Nb4Fe2In5 (P2/m) by r2SCAN meta-GGA → convex hull distance ΔE_hull 75 meV per atom, cohesive energy 4.30 eV atom⁻¹, electronic density of states at the Fermi level N(E_F) 0.37 per eV per atom, band value of the electronic specific heat coefficient 9.5 mJ/(mol K²), D_calc 8.55 g/cm^3
Y2FeCo3Si4 (P-4m2) by r2SCAN meta-GGA → convex hull distance ΔE_hull 10 meV per atom, cohesive energy 5.28 eV atom⁻¹, electronic density of states at the Fermi level N(E_F) 0.44 per eV per atom, band value of the electronic specific heat coefficient 10.3 mJ/(mol K²), D_calc 5.98 g/cm^3
AgAuGa (P-6m2) by r2SCAN meta-GGA → convex hull distance ΔE_hull 54 meV per atom, cohesive energy 3.14 eV atom⁻¹, electronic density of states at the Fermi level N(E_F) 0.30 per eV per atom, band value of the electronic specific heat coefficient 2.16 mJ/(mol K²), D_calc 12.06 g/cm^3, formation energy with SOC -0.103 eV atom⁻¹
TaFe6Al5 (P2/m) by r2SCAN meta-GGA → convex hull distance ΔE_hull 72 meV per atom, cohesive energy 4.69 eV atom⁻¹, electronic density of states at the Fermi level N(E_F) 0.51 per eV per atom, band value of the electronic specific heat coefficient 14.5 mJ/(mol K²), D_calc 7.16 g/cm^3, formation energy with SOC -0.195 eV atom⁻¹